GeO2, doped with 10^18.3 cm⁻³ Ga, grown at 700 °C with anion share 0.9; r2SCAN; Fermi energy εF at a temperature of 300 K: 0.105 eV; acceptor ionization energy EA: 0.112 eV; thermodynamic supersaturation: -0.438 eV
GaN, doped with 10^16.5 cm⁻³ Mg, grown at 1050 °C with anion share 1 and 10^0 bar of hydrogen, annealed at 650 °C; r2SCAN (remark: hydrogen from H2 or its compound with the anion, whichever gives it the lower chemical potential); Fermi energy εF at a temperature of 300 K: 0.230 eV; acceptor ionization energy EA: 0.218 eV